Calculated properties

Formula, Symmetry, System, Functional, Remark, Result
P₃V₅, P6₃/mcm, "neutral Vac_V (15-fold site), 32-atom supercell", DFT (PBEsol), -, density of states within about 0.4 eV of the Fermi level 0.871 states/eV per atom
Nb₅Ti, C2/m, "W_Ti, site fraction 1/4", DFT (PBEsol), -, density of states within about 0.4 eV of the Fermi level 1.390 states/eV per atom
BCTi₄, Imma, -, DFT (PBEsol), -, density of states within about 0.4 eV of the Fermi level 0.696 states/eV per atom
BaCaMo₄O₈, Amm2, -, DFT (LDA), -, density of states within about 0.4 eV of the Fermi level 0.325 states/eV per atom
Mo₂PdV₃, P4/mmm, "neutral Mo_V (next to 8 Mo and 6 V), 24-atom supercell", hybrid DFT (HSE06), -, density of states within about 0.4 eV of the Fermi level 0.739 states/eV per atom
CuMg₃Si₂Y₃, P6̄2m, "neutral Mg_Si, 27-atom supercell", hybrid DFT (HSE06), -, density of states within about 0.4 eV of the Fermi level 0.340 states/eV per atom
C₂PtTi₃, P6₃/mmc, "Si_C, site fraction 1/16", DFT (PBEsol), -, density of states within about 0.4 eV of the Fermi level 0.552 states/eV per atom
Ge5C, P21, -, HISS, doubtful: it relaxed to a cell whose proportions differ from the given one's by over 8%, density of states within about 0.4 eV of the Fermi level 0.059 states/eV per atom
Al₅CoNiTi₄, Pm, "under biaxial strain of -3% in the (010) plane, other dimensions fixed", TM, -, density of states within about 0.4 eV of the Fermi level 0.567 states/eV per atom
Al₁₂NbZr₃, P4mm, "Sn_Al (site 2 of 8), site fraction 1/24", DFT (PBEsol), -, density of states within about 0.4 eV of the Fermi level 0.335 states/eV per atom
BaSrCaIn2Sb4, Cm, 1 + 1 superlattice, DFT (PBEsol), -, density of states within about 0.4 eV of the Fermi level 0.265 states/eV per atom
Ta2CN, Cmc21, "neutral C-on-N antisite, 32-atom cell", r2SCAN+D3(BJ)-ATM, -, density of states within about 0.4 eV of the Fermi level 0.529 states/eV per atom
Al₂Co₈MoW, P3m1, -, hybrid DFT (HSE06), -, density of states within about 0.4 eV of the Fermi level 0.379 states/eV per atom; spin polarisation near the Fermi level -8.24 %; largest spin moment on one atom 2.035 μB
C₂P₂Ti₃V, P3̄m1, uniaxial [0001] strain of +2.4%, r2SCAN-L, -, density of states within about 0.4 eV of the Fermi level 0.467 states/eV per atom
full-Heusler AlCo₂Fe, -, "Cu_Co, site fraction 1/16", DFT (PBEsol), -, density of states within about 0.4 eV of the Fermi level 0.489 states/eV per atom; spin polarisation near the Fermi level -10.65 %; net spin moment of the cell 37.96 μB; largest spin moment on one atom 2.730 μB
CaO₁₂Zn₇, Im3̄, -, DFT (PBEsol), -, density of states within about 0.4 eV of the Fermi level 0.838 states/eV per atom